First-principles data

Au5Ta (C2/m, no. 12), +3% equibiaxial strain in (001) by HSE06 (remark: without LO-TO splitting) -> highest Γ-point phonon frequency 147 cm-1